formula & symmetry & functional & result \\
\hline
Cs₁₂Ag₆BiTa₅Te₂₄ & F222, no. 22 & r2SCAN+rVV10 & unit cell volume 7716 Å³; number of formula units Z 4; volume per atom 40.19 Å³ \\
Ta₃Zr₂Fe₂ & C2/m, no. 12 & PET-OMAD-S (machine-learned potential) & unit cell volume 237.5 Å³; number of formula units Z 2; volume per atom 16.97 Å³ \\
rock-salt cadmium(II) telluride & Fm-3m, no. 225 & GGA-PBEsol & unit cell volume (8 atoms) 214.2 Å³; volume per atom 26.77 Å³ \\
TaNb₃P₄ & C2, no. 5 & GGA-PBEsol & unit cell volume 248.5 Å³; number of formula units Z 2 \\
SiCO₄ & Pmn2₁, no. 31 & r2SCAN+rVV10 & unit cell volume 686.4 Å³; number of atoms in the cell 48 \\
Ca₄YSe₅ & I4/m, no. 87 & r²SCAN & unit cell volume (20 atoms) 508.6 Å³ \\
Al₃GaP₄ & P-43m, no. 215 & optB88-vdW & unit cell volume 166.9 Å³; number of atoms in the cell 8 \\
Ca₂RuNbO₆ & C2/m, no. 12 & MACE-MPA-0 (machine-learned potential) & unit cell volume (20 atoms) 245.9 Å³ \\